DFT results

Q: What does r²SCAN+rVV10 give for Sn5TeSe4 in C2/m?
A: The occupation n_5s per Sn atom is 1.9, the centre of gravity of the occupied Sn 5s states with respect to the Fermi energy is -6.50 eV, the occupation n_5p per Sn atom is 1.8, the occupation n_5s per Te atom is 1.8, the centre of gravity of the occupied Te 5s states with respect to the Fermi energy is -11.91 eV and the occupation n_5p per Te atom is 4.3.

Q: What does r²SCAN give for Ca6Au3Ge5 in Cm?
A: The Ca-3d N(EF) per eV per Ca atom is 0.29, the Au-5d N(EF) per eV per Au atom is 0.096, the Ge-4s N(EF) per eV per Ge atom is 0.012 and the Ge-4p N(EF) per eV per Ge atom is 0.42.

Task: estimate the r²SCAN result for Ca2Mg(PO4)2·2H2O in P-1 (at 600 K).
Answer: lattice heat conductivity 2.3 W m-1 K-1, isotopically pure κph 2.3 W m-1 K-1, lattice thermal conductivity at a grain size of 100 nm 2.2 W m-1 K-1, lattice thermal diffusivity 0.69 mm²/s and isochoric volumetric heat capacity 3.35 MJ/(m³ K)

Task: estimate the GGA-PBEsol result for Na2YAuI5Br in P1.
Answer: computed electronic band gap 2.40 eV

Q: What does r²SCAN+U give for GaCrF5 in C2/c?
A: The maximum integrated spin magnetization within an atomic sphere is 3.11 μB.

Task: estimate the r²SCAN result for Y2Zn2Sn in Cmmm.
Answer: K0 71 GPa

Q: What does r²SCAN give for 35.1Ga2O3-37.8GeO2-27SiO2 glass (mol%) (remark: a learned potential made the glass)?
A: The dielectric constant κ (static) is 8.38.

Q: What does HSE give for an Os-on-Hf substitution (Os_Hf) in Hf18.18Si18.18O45.45N18.18 glass (mean over sites) (remark: this method failed its lab check in oxides; a learned potential made the glass)?
A: The (+/2+) defect level above the top of the valence band is 1.13 eV, the (+/2+) defect level below the bottom of the conduction band is 3.26 eV, the (0/+) defect level above the top of the valence band is 1.88 eV, the (0/+) defect level below the bottom of the conduction band is 2.51 eV, the (-/0) defect level above the top of the valence band is 2.50 eV and the (-/0) defect level below the bottom of the conduction band is 1.89 eV.

Task: estimate the r²SCAN+U result for KUNb6Cl18 in R3.
Answer: magnetic moment per atom 0.12 μB/atom

Q: What does HSE give for an Al-on-B substitution (Al_B) (7-fold site) in FeB4 (iron tetraboride) in P63/mmc (1 in 32) (remark: doubtful)?
A: The substitution energy is 1.76 eV.

Task: estimate the B3LYP result for Ga2Al2PSb3 in P1 (P1 order with 50% unlike pairs) (remark: doubtful: it includes the strain energy of another functional's geometry).
Answer: relative energy E_rel (reference: C2 ordering) -0.001 meV per atom

Task: estimate the HSE result for the (010) surface of MnCr2TaO8 in Cmmm (9.6 Å film) (remark: not the ground state).
Answer: computed electronic band gap 0.00 eV